triclinic hafnium zirconium tin sulfide Hf2ZrSnS8 (No. 1) by r2SCAN+D3(BJ) => unit-cell volume 544.4 Å³, number of formula units Z 2
tetragonal Ru4NiAu intermetallic (No. 123) by r²SCAN => volume of the unit cell (Z = 1) 82.86 Å³
rhombohedral sodium yttrium iron oxide NaY2FeO6 (No. 148) by PET-OMat-S (machine-learned potential) => conventional cell volume (hexagonal axes) 369.7 Å³, number of formula units Z 3
hexagonal Co3Ir intermetallic (No. 194) by r²SCAN => cell volume (Z = 2) 94.24 Å³, volume per atom 11.78 Å³